Calculated properties

Task: estimate the r2SCAN+rVV10 result for Cr2SeSBr2 in Pmm2.
Answer: effective mass of electrons in the layer plane 0.40 m₀, electron density-of-states effective mass 2.7 m₀, N_C (300 K) 1.1e+20 cm⁻³, CB1–CB2 separation within the CBM spin channel 0.00 eV, exchange splitting between the conduction band minima of the two spin channels 1.19 eV and effective hole mass 0.65 m₀

Task: estimate the r2SCAN+D4 result for CrAs in Pnma.
Answer: bulk elastic modulus 107 GPa

Q: What does r2SCAN with spin–orbit coupling give for electrons in the conduction band of CaPdTe in P6₃/mmc (remark: The undoped crystal's own electrons and holes change the coefficient by 10 μV/K or more up to 10¹⁸ per cm³ at 300 K, up to 10¹⁹ at 600 K and up to 10²⁰ at 900 K, and the second set's often at heavier doping and lower temperature too. Those values, of which some even have their sign reversed, hang on the gap, and on giving electrons and holes the same relaxation time. r2SCAN usually makes a gap too narrow. HSE06 gives these bands a gap of 0.14 eV)?
A: The maximum power factor divided by relaxation time at 300 K is 36 ×10¹⁰ W/(m K² s), the maximum power factor divided by relaxation time at 600 K is 94 ×10¹⁰ W/(m K² s) and the maximum power factor divided by relaxation time at 900 K is 140 ×10¹⁰ W/(m K² s).

Task: estimate the r²SCAN result for Pt2CuZn in Cmmm.
Answer: elastic modulus c11 331 GPa, elastic modulus c12 187 GPa, elastic modulus c13 125 GPa, elastic modulus c22 222 GPa, elastic modulus c23 185 GPa and elastic modulus c33 326 GPa

Task: estimate the r2SCAN+rVV10 result for BaIr2Cu in R3m.
Answer: heat of formation -0.15 eV/atom

Task: estimate the HSE result for Ba₃SrGa₄Si₄ in P-6m2 (-2.25% strain applied along the [0001] axis).
Answer: lowest q = 0 optical phonon frequency ν_opt (minus sign if imaginary) -42.91 cm-1

Q: What does HSE give for the (101) surface of BaBi2Ta2O9 in I4/mmm (ending in half a plane of O over TaO, O and O, from the bulk band edges)?
A: The CBM depth below vacuum is 3.39 eV.

Task: estimate the r2SCAN+rVV10 with HSE06 band edges result for a C2/m Ni₃Sn₄(001) contact to R-3 In₆WO₁₂(11-20) (remark: this method failed a lab check: a barrier's change between two metals on one substrate).
Answer: n-type SBH 0.670 eV and p-type SBH 3.05 eV

Task: estimate the rVV10 result for Ge2Te3Se in Cm.
Answer: volumetric mass density 5.092 g/cc, mean NN distance 2.572 angstrom, cell length a 11.50 angstrom, b-axis lattice constant 6.507 angstrom, c 6.248 angstrom and β angle of the conventional unit cell 122.1 degrees

Q: What does r²SCAN give for Yb₂RhOsO₆ in C2/m?
A: The Fermi-level density of states g(E_F) in the presence of SOC is 0.95 per eV per atom.

Task: estimate the SevenNet-0 (machine-learned potential) result for CaCdPH in P6₃mc.
Answer: polycrystalline shear modulus in the Voigt-Reuss-Hill approximation 23.43 GPa, VRH-averaged elastic modulus E 61.03 GPa, elastic stiffness coefficient c11 88.12 GPa, elastic stiffness coefficient c12 34.76 GPa, elastic stiffness coefficient c13 37.84 GPa and elastic stiffness coefficient c33 68.40 GPa

As measured, Al0.5Ga0.5As (alloy, F-43m) has a thermal conductivity of 11 W/(m K) (alloy).
Task: estimate the r²SCAN result for CuPt-ordered GaAlAs2 in R3m (at 300 K).
Answer: κ_L 44 W/mK, isotopically pure κ_ph 45 W/mK, phonon thermal conductivity for a grain size of 100 nm 17 W/mK, thermal diffusivity of the lattice 27 mm²/s, C_V/V 1.64 MJ/(m³ K) and heat-capacity-weighted anharmonic linewidth (% of frequency) 0.31

Task: estimate the r²SCAN result for LiCaPuF₈ in C2.
Answer: valence-band effective DOS at 300 K 1e+21 cm⁻³, VB1–VB2 splitting in the spin channel of the VBM 0.00 eV and absolute VBM↑–VBM↓ separation 0.68 eV

Q: What does r²SCAN give for Na₃MoO₃F₃ in R3?
A: The elastic modulus c15 is -5.3 GPa.

Q: What does r2SCAN+rVV10 with HSE06 band edges give for P on S's site in 3R-MoS2 in R3m (site 3a at 0 0 0.42)?
A: The E(0/-) - E_VBM is 0.08 eV and the E_CBM - E(0/-) is 1.34 eV.

Q: What does r²SCAN give for Mg2V2O7 in C2/m (remark: without LO-TO splitting)?
A: The ω_max(Γ) is 932 cm-1.

Q: What does r2SCAN and r2SCAN+rVV10 give for MgCdTeSe in Cc?
A: The ω_LO,max is 308 cm-1.

Q: What does r2SCAN+rVV10 give for OsMo2Te4 in P-1 (temperature: 300)?
A: The r2SCAN Boltzmann-transport lattice thermal conductivity κ_l along the best-conducting direction at 300 K is 7.89 W/mK, the κ_L (avg., isotopically pure, 300 K, r2SCAN-BTE) is 7.57 W/mK, the r2SCAN BTE 4ph share of heat-carrying phonon scattering at T = 300 K is 1.9 %, the phonon MFP at 50% of cumulative κ_L at 300 K from the Boltzmann transport equation with r2SCAN is 160.9 nm, the phononic thermal conductivity κ_ph parallel to the crystallographic a axis at 300 K from the BTE at the r2SCAN level is 7.40 W/mK and the component of the lattice thermal conductivity tensor along b at 300 K (DFT-r2SCAN, BTE) is 7.46 W/mK.

Q: What does r2SCAN+D3(BJ) give for a freestanding sheet of CuCN₂ in Cmcm (1 layer thick)?
A: The cleavage energy E_cl is 0.58 J/m².

Task: estimate the HSE06+BSE result for delafossite CuAlO₂ in R-3m (-3% biaxial strain in (11-20), no Poisson relaxation).
Answer: lowest direct exciton binding energy 0.491 eV, spectral position of the lowest-energy bright exciton 3.362 eV and n at 589 nm including e–h interaction 2.573

Q: What does r²SCAN give for Ni₂Zn₂Al in Imma?
A: The magnitude of the Al quadrupole coupling constant is 9.24 MHz and the highest NQR transition frequency for Al is 2.67 MHz.

Q: What does r2SCAN+rVV10 give for Ga₂TeS₄ in I4/m?
A: The V_zz(Ga) is -2.93 ×10²¹ V/m², the Ga quadrupolar asymmetry parameter η_Q is 0.00, the magnitude of the Ga quadrupole coupling constant is 12.1 MHz, the highest NQR transition frequency for Ga is 6.06 MHz, the V_zz(Te) is -139 ×10²¹ V/m² and the Te quadrupolar asymmetry parameter η_Q is 0.00.

Task: estimate the HSEsol result for Ti₂InN in R-3m.
Answer: average DOS within approximately ±0.4 eV of the Fermi level 0.356 states/eV per atom

Task: estimate the r²SCAN result for ordered Sc₀.₂₅Al₀.₇₅N in Cm.
Answer: elastic modulus c44 81.1 GPa, elastic modulus c55 76.6 GPa, elastic modulus c66 97.7 GPa, elastic modulus c15 -25.8 GPa, elastic modulus c25 -5.7 GPa and elastic modulus c35 -6.2 GPa

Task: estimate the r²SCAN result for MgRh₂Al in P4/mmm.
Answer: shear modulus 99.6 GPa, modulus of elasticity 251 GPa, ν 0.26, volumetric mass density 7.74 g/cc, hydrostatic bulk modulus 172 GPa and A_U 0.01

Q: What does r2SCAN+SOC give for Pt₂Zn₂Ga in P-3m1?
A: The average DOS within approximately ±0.2 eV of the Fermi level is 0.401 states/eV per atom.

Q: What does PET-OMat-S+D3(BJ) (machine-learned potential) give for the point defect Sc_Cd in rock-salt CdS (site fraction 1/16)?
A: The energy of substitution is -3.26 eV.

Q: What does r2SCAN+D3(BJ)-ATM give for Cs2LaLuS4 in P-3m1?
A: The lowest q = 0 optical phonon frequency ν_opt (minus sign if imaginary) is 36.65 cm-1, the mean electronic dielectric constant ε_∞ is 4.608, the isotropically averaged refractive index n(λ → ∞) is 2.147 and the birefringence Δn (n_e − n_o) is -0.137.

Q: What does MACE-MPA-0 (machine-learned potential) give for Co4Pd in R-3m?
A: The heat of formation is 0.09 eV/atom.

Q: What does GGA-PBEsol give for the (0001) facet of KZr₃O₂N₂ in P6₃mc?
A: The surface energy per unit area is 0.43 J/m².

Q: What does r²SCAN give for Ni₆GaGe in Fm-3m?
A: The Ni–Ga nearest-neighbor distance is 2.50 angstrom, the Ni–Ge nearest-neighbor distance is 2.50 angstrom and the first-neighbor distance r(Ni–Ni) is 2.50 angstrom.

Q: What does r2SCAN+U+rVV10 give for RbCrCl₃ in C2/c?
A: The K/μ is 2.43, the longitudinal sound velocity is 3.15 km s⁻¹, the transverse wave speed c_T is 1.62 km s⁻¹, the mean sound velocity v_m is 1.82 km s⁻¹, the Debye temperature (Θ_D) is 183 K and the κ_L,min is 0.41 W/mK.